Computed values

DFT-r2SCAN predicts that Ba2Pt4CuSb3 (space group P-4m2) has a field gradient Vzz (Ba) of 1.60 ×10²¹ V/m², a field gradient's asymmetry (Ba) of 0.52, a quadrupole coupling size (Ba) of 9.12 MHz, a highest NQR line (Ba) of 4.76 MHz, a field gradient Vzz (Cu) of 2.13 ×10²¹ V/m² and a field gradient's asymmetry (Cu) of 0.00.
DFT-r2SCAN gives a neutral gallium vacancy defect (Vac_Ga) in Ga4AsP3 (space group P-43m, cubic) (under gallium-rich conditions) a formation energy of 4.47 eV.
HSE06+SOC predicts that Sr5Sn2P6 (space group Pbam) has a undoped Seebeck coefficient (a, 600 K) of -663 μV/K, a undoped Seebeck coefficient (a, 900 K) of -367 μV/K, a undoped Seebeck coefficient (b, 600 K) of -556 μV/K, a undoped Seebeck coefficient (b, 900 K) of -313 μV/K, a undoped Seebeck coefficient (c, 600 K) of -180 μV/K and a undoped Seebeck coefficient (c, 900 K) of -217 μV/K.
DFT-r2SCAN gives AgCuOTe (space group P4/nmm) an electrons per atom (filled shells, Te 5s) of 1.9, a band centre from the Fermi level (filled shells, Te 5s) of -11.19 eV, an electrons per atom (filled shells, Te 5p) of 4.5 and a band centre from the Fermi level (filled shells, Te 5p) of -2.59 eV.